Computed values

1. cubic aluminium phosphide, (001) biaxial strain, ε = -0.5%: DFT (r2SCAN) atomic volume 20.4 Å³/atom
2. KIBr₂ in P4/mmm, no. 123: r2SCAN+rVV10 atomic volume 39.1 Å³/atom